Ca7GeN2Sn2 (space group Cmmm, orthorhombic); r2SCAN meta-GGA; elastic stiffness C11 117 GPa; elastic stiffness C12 27.1 GPa; elastic stiffness C13 23.2 GPa; elastic stiffness C22 92.7 GPa; elastic stiffness C23 25.7 GPa; elastic stiffness C33 114 GPa
Ge4NiPt3Y2 (space group P-4m2, tetragonal); r2SCAN meta-GGA; enthalpy of formation -0.88 eV/atom
CoTe4Y5 (space group I4/m, tetragonal); r²SCAN+rVV10; principal EFG component Vzz at the Co site -11.7 ×10²¹ V/m²; quadrupole asymmetry parameter for cobalt 0.02; magnitude of e²qQ/h at the Co site 119 MHz; position of the highest-frequency peak in the cobalt NQR spectrum 25.5 MHz; principal EFG component Vzz at the Te site 5.75 ×10²¹ V/m²; quadrupole asymmetry parameter for tellurium 0.68
ClI5In6 (space group C2/m, monoclinic); r²SCAN+rVV10; mean energy of the filled chlorine 3p states measured from the valence band edge -3.80 eV
MoSnW (space group I4/mmm, tetragonal), under 4.5 GPa; r²SCAN+rVV10; electronic density of states near the Fermi level (within about 0.2 eV) 0.269 states/eV per atom
Cmcm NbB(001) on R3c ZnSnO3(11-20); r²SCAN+rVV10 with HSE06 band edges (remark: this method failed a lab check: a barrier's change between two metals on one substrate); Schottky barrier to the conduction band -0.02 eV; Schottky barrier to the valence band 3.16 eV
Hf2O7Sr3 (space group Ccce, orthorhombic), negative charge carriers (e⁻); r²SCAN + SOC; thermopower at 300 K for a doping level of 1e+18 cm⁻³ -544 μV/K; thermopower at 300 K for a doping level of 1e+19 cm⁻³ -348 μV/K; thermopower at 300 K for a doping level of 1e+20 cm⁻³ -172 μV/K; thermopower at 300 K for a doping level of 1e+21 cm⁻³ -58 μV/K
Sc2Se4Y (space group P2/m, monoclinic); r2SCAN meta-GGA; absorptive part of the interband relative permittivity at 3 eV 6.3; absorptive part of the interband relative permittivity at 5 eV 9.0
Fe4RuW (space group F-43m, cubic); r2SCAN meta-GGA; minimum Fe–Fe interatomic distance 2.37 angstrom; minimum iron–ruthenium bond distance d_min 2.78 angstrom; minimum tungsten–iron bond distance d_min 2.78 angstrom
Mg2MnN3 (space group Cmc2_1, orthorhombic); r2SCAN meta-GGA; bulk modulus B0 113 GPa
AsGe3P2 (space group C2/m, monoclinic), negative charge carriers (e⁻); HSE06 + SOC; thermopower at 600 K for a doping level of 1e+18 cm⁻³ -634 μV/K; thermopower at 600 K for a doping level of 1e+19 cm⁻³ -439 μV/K; thermopower at 600 K for a doping level of 1e+20 cm⁻³ -261 μV/K
BiPd5Sn (space group P4/mmm, tetragonal); r2SCAN meta-GGA; mean atoms-in-molecules (AIM) charge on Pd -0.27 e; mean atoms-in-molecules (AIM) charge on Sn 0.86 e; mean atoms-in-molecules (AIM) charge on Bi 0.50 e
CoFeMn2 (space group F-43m, cubic); r2SCAN meta-GGA; enthalpy of formation 0.04 eV/atom
CsSbN2 (space group Fd-3m); r²SCAN+D3(BJ); average volume per atom 21.8 Å^3/atom
Br5MgRbZn (space group C2/c, monoclinic); r²SCAN+rVV10 shifted to the HSE06 gap; direct absorption edge (α = 1 μm⁻¹) 4.78 eV; calculated absorption onset relative to the band gap 0.06 eV; direct absorption edge (α = 10 μm⁻¹) 5.47 eV; direct-transition absorption coefficient α(589 nm) 0.00 per μm; η_max of an ideal 0.5 μm thick solar cell (direct transitions only) 0.0 %
NbNiRu2 (space group P4/mmm, tetragonal); r2SCAN meta-GGA; Nb-4d N(EF) per eV per Nb atom 0.41; Ni-3d N(EF) per eV per Ni atom 0.44; Ru-4d N(EF) per eV per Ru atom 0.98